Sc₄MgRh₂Ga [R-3m] by r2SCAN → real part of the dielectric function at 633 nm 1.1, imaginary part of the dielectric function at 633 nm 8.5
Ba₂ZnSb₂ [Ibam] by strained cells' stresses (r²SCAN) → input longitudinal modulus for the AMSET calculation 60 GPa
TlLaCu2F8 [I422] by r2SCAN → energy above the hull (EAH) 47 meV/atom, crystal binding energy relative to isolated atoms 4.45 eV/atom, theoretical density 5.55 g/cm3, ΔHf (incl. SOC) -2.693 eV/atom
ZnC₄H₄Se₄ [C2] by PBEsol → electron effective mass 1.39 m_e